Computed values

MnAs2O4 in P42/mbc | PBEsol+DMFT at 600 K | magnetic ions' share of the states at the poorer edge of that gap 1 %
SrLa3ZnNiO8 in Cm, double counting: following, kelvin: 600 | PBEsol+DMFT at 600 K | magnetic ions' share of the states at the poorer edge of that gap 44 %